Computed values

Within PET-OMat-S (machine-learned potential), Cd$_{3}$S$_{2}$Se (P-3m1) is found to have a unit cell volume of 130.7 Å³ and a number of formula units Z of 1.